First-principles data

Calculations on LaCuSeTe (R-3m, rhombohedral) with GGA-PBEsol yield a unit cell volume (hexagonal axes, 24 atoms) of 625.9 Å³ and a volume per atom of 26.08 Å³.